DFT results

Sc4Ge7Cl (Cmcm) was studied in r²SCAN+rVV10, where its volume equals 18.4 Å³/atom. Within r²SCAN, InLa$_2$Ca (No. 123) is found to have a volume of 33.0 Å³/atom. AlCu$_4$P$_2$ (No. 8) was studied in r²SCAN+rVV10, where its volume equals 14.7 Å³/atom. Sc4InGa (Amm2) was studied in HSE06, where its volume equals 21.9 Å³/atom.